Calculated properties

We ran r2SCAN meta-GGA on Co6Sn2B (Fm-3m) and found that its volumetric strain ΔV/V0 due to filling with H is 1.7 %, its average binding energy of interstitial H is 0.39 eV, its decomposition energy after filling with hydrogen (negative if stable) is 98 meV per atom and its volume expansion per absorbed hydrogen atom is 1.79 Å3.